Computed values

Crystal, Space group, Case, Functional, Result
chalcopyrite ZnSnN2, I-42d, -, HSE06, "calculated smallest direct band-gap energy E_g,dir 1.19 eV; calculated band gap including spin-orbit coupling 1.19 eV"
Sr3CaHf4O12, Pm, "Hf vacancy, site 2c at 0.49 0.25 0.97, in the growth that favours it most", r2SCAN with HSE06 band edges, charge-state +1 formation energy (E_F at the VB maximum) 5.78 eV; charge-state 0 formation energy (E_F at the VB maximum) 7.24 eV; charge-state -1 formation energy (E_F at the VB maximum) 9.32 eV
tetragonal WPt2Al, "P4/mmm, tetragonal", -, r²SCAN, E_form -0.55 eV atom⁻¹
I4/mmm Ba2PbO4(110) on R-3 CaPdF6(01-12), -, -, r2SCAN+rVV10 with HSE06 band edges, valence band offset of Ba2PbO4 with respect to CaPdF6 3.06 eV; conduction band offset of Ba2PbO4 with respect to CaPdF6 1.04 eV
Y2Cu2Te, P-6m2, -, r²SCAN, plasma frequency along the a axis 3.9 eV; plasma energy along the c axis 1.4 eV
trigonal La2BiH2I, "P-3m1, trigonal", -, r2SCAN shifted to the HSE06 gap, n(E ⊥ c) at 589 nm 3.60; refractive index at 589 nm for light polarized along c 3.87
monoclinic KLa2NbO6, "C2/m, monoclinic", -, r2SCAN shifted to the HSE06 gap, threshold energy for direct absorption of 1 per micrometer 5.53 eV; calculated absorption edge offset above E_g 0.26 eV; threshold energy for direct absorption of 10 per micrometer 5.72 eV; optical absorption coefficient for vertical transitions at a wavelength of 589 nm 0.00 per μm; limiting efficiency of a 0.5-micrometre-thick solar cell based on the direct absorption spectrum 0.0 %
Fd-3m Ge(100)/I4/mmm Sr2ZnN2(001) heterojunction, -, -, r2SCAN+rVV10 with HSE06 band edges, valence band offset of Ge with respect to Sr2ZnN2 1.51 eV; conduction band offset of Ge with respect to Sr2ZnN2 0.56 eV